Computed values

Formula	Symmetry	Functional	Result
CdAl4O7	C2/c	r²SCAN	electric field gradient V$_{zz}$ at Cd -4.25 ×10²¹ V/m²; cadmium electric field gradient (EFG) asymmetry parameter 0.28
Cu$_2$Ca$_2$SbP	#187	r²SCAN	electric field gradient V$_{zz}$ at Ca -0.19 ×10²¹ V/m²; calcium electric field gradient (EFG) asymmetry parameter 0.00; magnitude of e²qQ/h at the Ca site 0.188 MHz; highest-frequency Ca NQR line 0.040 MHz; electric field gradient V$_{zz}$ at Sb 4.44 ×10²¹ V/m²; antimony electric field gradient (EFG) asymmetry parameter 0.00
Cu$_2$Na$_2$TeO$_6$	#12	r2SCAN+U	electric field gradient V$_{zz}$ at Na -0.97 ×10²¹ V/m²; sodium electric field gradient (EFG) asymmetry parameter 0.42; magnitude of e²qQ/h at the Na site 2.43 MHz; highest-frequency Na NQR line 1.25 MHz; electric field gradient V$_{zz}$ at Cu -14.9 ×10²¹ V/m²; copper electric field gradient (EFG) asymmetry parameter 0.16
Cu$_3$Na$_3$As$_2$	#166	r²SCAN	electric field gradient V$_{zz}$ at Cu -7.63 ×10²¹ V/m²; copper electric field gradient (EFG) asymmetry parameter 0.22; magnitude of e²qQ/h at the Cu site 40.6 MHz; highest-frequency Cu NQR line 20.5 MHz; electric field gradient V$_{zz}$ at As 0.68 ×10²¹ V/m²; arsenic electric field gradient (EFG) asymmetry parameter 0.00
VTa$_2$TiC$_4$	#10	r²SCAN	electric field gradient V$_{zz}$ at Ti 0.47 ×10²¹ V/m²; titanium electric field gradient (EFG) asymmetry parameter 0.78; magnitude of e²qQ/h at the Ti site 2.82 MHz; highest-frequency Ti NQR line 0.566 MHz; electric field gradient V$_{zz}$ at V -0.68 ×10²¹ V/m²; vanadium electric field gradient (EFG) asymmetry parameter 0.22
CoCu$_2$NaF$_6$	#1	r2SCAN+U	electric field gradient V$_{zz}$ at Na -0.52 ×10²¹ V/m²; sodium electric field gradient (EFG) asymmetry parameter 0.98; magnitude of e²qQ/h at the Na site 1.30 MHz; highest-frequency Na NQR line 0.745 MHz; electric field gradient V$_{zz}$ at Co 8.88 ×10²¹ V/m²; cobalt electric field gradient (EFG) asymmetry parameter 0.23
SnPd$_7$As$_2$Te$_2$	#139	r²SCAN	electric field gradient V$_{zz}$ at Te -13.7 ×10²¹ V/m²; tellurium electric field gradient (EFG) asymmetry parameter 0.00
RhCa$_2$Ge$_2$	#127	r²SCAN	electric field gradient V$_{zz}$ at Ge 5.43 ×10²¹ V/m²; germanium electric field gradient (EFG) asymmetry parameter 0.23; magnitude of e²qQ/h at the Ge site 25.7 MHz; highest-frequency Ge NQR line 4.27 MHz
La2SnCl2	P-3m1	r2SCAN+rVV10	electric field gradient V$_{zz}$ at La 1.52 ×10²¹ V/m²; lanthanum electric field gradient (EFG) asymmetry parameter 0.00; magnitude of e²qQ/h at the La site 7.57 MHz; highest-frequency La NQR line 1.62 MHz; electric field gradient V$_{zz}$ at Sn -1.37 ×10²¹ V/m²; tin electric field gradient (EFG) asymmetry parameter 0.00
Sc2Zn3Ge	Fmmm	r²SCAN	electric field gradient V$_{zz}$ at Ge 2.96 ×10²¹ V/m²; germanium electric field gradient (EFG) asymmetry parameter 0.08; magnitude of e²qQ/h at the Ge site 14.0 MHz; highest-frequency Ge NQR line 2.33 MHz
CaLuCuSe2S	Cmcm	r²SCAN	electric field gradient V$_{zz}$ at Ca -1.18 ×10²¹ V/m²; calcium electric field gradient (EFG) asymmetry parameter 0.92; magnitude of e²qQ/h at the Ca site 1.16 MHz; highest-frequency Ca NQR line 0.227 MHz; electric field gradient V$_{zz}$ at Lu 1.94 ×10²¹ V/m²; lutetium electric field gradient (EFG) asymmetry parameter 0.03
AuRb$_3$Se$_2$	#167	r2SCAN+rVV10	electric field gradient V$_{zz}$ at Rb 3.15 ×10²¹ V/m²; rubidium electric field gradient (EFG) asymmetry parameter 0.56; magnitude of e²qQ/h at the Rb site 10.2 MHz; highest-frequency Rb NQR line 5.34 MHz; electric field gradient V$_{zz}$ at Se 23.2 ×10²¹ V/m²; selenium electric field gradient (EFG) asymmetry parameter 0.00
GdLaS$_2$	#166	r²SCAN	electric field gradient V$_{zz}$ at La -2.22 ×10²¹ V/m²; lanthanum electric field gradient (EFG) asymmetry parameter 0.01; magnitude of e²qQ/h at the La site 11.0 MHz; highest-frequency La NQR line 2.37 MHz; electric field gradient V$_{zz}$ at Gd 1.21 ×10²¹ V/m²; gadolinium electric field gradient (EFG) asymmetry parameter 0.23
La3Ni3Al2	Pnma	r²SCAN	electric field gradient V$_{zz}$ at Al -2.40 ×10²¹ V/m²; aluminum electric field gradient (EFG) asymmetry parameter 0.53; magnitude of e²qQ/h at the Al site 8.51 MHz; highest-frequency Al NQR line 2.43 MHz
In$_7$Au$_3$La	#167	r²SCAN	electric field gradient V$_{zz}$ at La 1.03 ×10²¹ V/m²; lanthanum electric field gradient (EFG) asymmetry parameter 0.00; magnitude of e²qQ/h at the La site 5.15 MHz; highest-frequency La NQR line 1.10 MHz
Ti8MoSi2	C2/m	r²SCAN	electric field gradient V$_{zz}$ at Mo -12.6 ×10²¹ V/m²; molybdenum electric field gradient (EFG) asymmetry parameter 0.19; magnitude of e²qQ/h at the Mo site 6.70 MHz; highest-frequency Mo NQR line 2.00 MHz; electric field gradient V$_{zz}$ at Si 1.74 ×10²¹ V/m²; silicon electric field gradient (EFG) asymmetry parameter 0.50